Simulation summary

Compound & Space group & System & Method & Remark & Result \\
\hline
Ba$_{3}$As$_{2}$P$_{4}$O$_{16}$ & C2/c, no. 15 & point defect H$_{i}$, at the chemical potential limit most favorable to the defect & r²SCAN with HSE06 band edges & further charges may be stable & charge-state +1 formation energy (E$_{F}$ at the VB maximum) -1.96 eV; charge-state 0 formation energy (E$_{F}$ at the VB maximum) 2.30 eV; charge-state -1 formation energy (E$_{F}$ at the VB maximum) 4.95 eV \\
hexagonal GaP & - & point defect Mn$_{Ga}$, at the chemical potential limit most favorable to the defect & r²SCAN with HSE06 band edges & - & charge-state -1 formation energy (E$_{F}$ at the VB maximum) 1.48 eV; charge-state -2 formation energy (E$_{F}$ at the VB maximum) 4.13 eV \\
Ba$_{2}$CaAl$_{2}$P$_{4}$ & C2/m, no. 12 & point defect H$_{i}$, at the chemical potential limit most favorable to the defect & r²SCAN+rVV10 with HSE06 band edges & - & charge-state +1 formation energy (E$_{F}$ at the VB maximum) 0.40 eV; charge-state -1 formation energy (E$_{F}$ at the VB maximum) 2.09 eV \\
In$_{3}$AlN$_{4}$ & Cm, no. 8 & point defect H$_{i}$, at the chemical potential limit most favorable to the defect & r²SCAN with HSE06 band edges & - & charge-state +1 formation energy (E$_{F}$ at the VB maximum) -0.22 eV; charge-state 0 formation energy (E$_{F}$ at the VB maximum) 1.18 eV \\
Hf$_{2}$(CN$_{2}$)N$_{2}$ & P$\bar{3}$m1, no. 164 & point defect Tm$_{Hf}$, equilibrated with the crystal's decomposition phases & r²SCAN with HSE06 band edges & - & charge-state -1 formation energy (E$_{F}$ at the VB maximum) 2.60 eV \\
CuGa$_{2}$AsSe$_{2}$ & I$\bar{4}$m2, no. 119 & point defect Se$_{As}$, at the chemical potential limit most favorable to the defect & r²SCAN with HSE06 band edges & - & charge-state +1 formation energy (E$_{F}$ at the VB maximum) -0.08 eV; charge-state 0 formation energy (E$_{F}$ at the VB maximum) 0.80 eV \\
Ba$_{2}$Zr$_{7}$O$_{16}$ & R$\bar{3}$, no. 148 & point defect Zr$_{Ba}$, at the chemical potential limit most favorable to the defect & r²SCAN with HSE06 band edges & further charges may be stable & charge-state +2 formation energy (E$_{F}$ at the VB maximum) -7.76 eV; charge-state +1 formation energy (E$_{F}$ at the VB maximum) -3.30 eV \\
La$_{2}$Si$_{2}$O$_{7}$ & C2/m, no. 12 & point defect Al$_{Si}$, at the chemical potential limit most favorable to the defect & r²SCAN with HSE06 band edges & - & charge-state +1 formation energy (E$_{F}$ at the VB maximum) 2.15 eV; charge-state 0 formation energy (E$_{F}$ at the VB maximum) 2.38 eV; charge-state -1 formation energy (E$_{F}$ at the VB maximum) 3.40 eV \\
K$_{2}$CdO$_{2}$ & Pbcn, no. 60 & point defect Va$_{O}$, at the chemical potential limit most favorable to the defect & r²SCAN with HSE06 band edges & further charges may be stable & charge-state +2 formation energy (E$_{F}$ at the VB maximum) -2.00 eV; charge-state +1 formation energy (E$_{F}$ at the VB maximum) -0.96 eV; charge-state 0 formation energy (E$_{F}$ at the VB maximum) 0.72 eV \\
Sr$_{2}$GaNbO$_{6}$ & I4/m, no. 87 & point defect F$_{O}$, lattice site 8h, frac. coords 0.22 0.28 0, in the growth limit where the defect forms most readily & r²SCAN with HSE06 band edges & further charges may be stable & charge-state +1 formation energy (E$_{F}$ at the VB maximum) -2.54 eV; charge-state 0 formation energy (E$_{F}$ at the VB maximum) 1.46 eV \\
SrS$_{2}$ & I4/mcm, no. 140 & point defect Va$_{Sr}$, at the chemical potential limit most favorable to the defect & r²SCAN with HSE06 band edges & further charges may be stable & charge-state -2 formation energy (E$_{F}$ at the VB maximum) 2.02 eV \\
wurtzite BeSe & - & point defect Mn$_{Be}$, at the chemical potential limit most favorable to the defect & r²SCAN with HSE06 band edges & further charges may be stable & charge-state -1 formation energy (E$_{F}$ at the VB maximum) 4.23 eV; charge-state -2 formation energy (E$_{F}$ at the VB maximum) 9.06 eV \\
AgGa$_{2}$AsSe$_{2}$ & I$\bar{4}$m2, no. 119 & point defect Si$_{Ga}$, at the chemical potential limit most favorable to the defect & r²SCAN+rVV10 with HSE06 band edges & - & charge-state +1 formation energy (E$_{F}$ at the VB maximum) 0.07 eV; charge-state 0 formation energy (E$_{F}$ at the VB maximum) 0.97 eV; charge-state -1 formation energy (E$_{F}$ at the VB maximum) 2.67 eV \\
KTlO$_{2}$ & R$\bar{3}$m, no. 166 & point defect Tl$_{i}$, at the chemical potential limit most favorable to the defect & r²SCAN with HSE06 band edges & further charges may be stable & charge-state +3 formation energy (E$_{F}$ at the VB maximum) -0.37 eV; charge-state +2 formation energy (E$_{F}$ at the VB maximum) 1.17 eV \\
BaGe$_{2}$As$_{2}$ & P4$_{2}$mc, no. 105 & point defect S$_{As}$, at the chemical potential limit most favorable to the defect & r²SCAN+rVV10 with HSE06 band edges & - & charge-state +1 formation energy (E$_{F}$ at the VB maximum) 1.01 eV; charge-state 0 formation energy (E$_{F}$ at the VB maximum) 1.70 eV; charge-state -1 formation energy (E$_{F}$ at the VB maximum) 2.41 eV \\
Mg$_{2}$V$_{2}$O$_{7}$ & P$\bar{1}$, no. 2 & point defect H$_{i}$, at the chemical potential limit most favorable to the defect & r²SCAN with HSE06 band edges & further charges may be stable & charge-state +1 formation energy (E$_{F}$ at the VB maximum) -2.42 eV; charge-state 0 formation energy (E$_{F}$ at the VB maximum) 0.46 eV \\